First-principles data

Fe4CoAl2 (R-3m, No. 166), Fe_Al^{0}, 28-atom cell by DFT-PBEsol -> D(E) averaged from about 0.4 eV below to about 0.4 eV above E_F 0.956 states/eV per atom, spin polarisation in the vicinity of the Fermi level 13.98 %, cell spin magnetic moment 34.09 Bohr magnetons, maximum atom-resolved spin moment 2.425 Bohr magnetons
Mn2Cr3WB8 (C2, No. 5) by BEEF-vdW -> D(E) averaged from about 0.4 eV below to about 0.4 eV above E_F 0.599 states/eV per atom, spin polarisation in the vicinity of the Fermi level -1.94 %, maximum atom-resolved spin moment 1.527 Bohr magnetons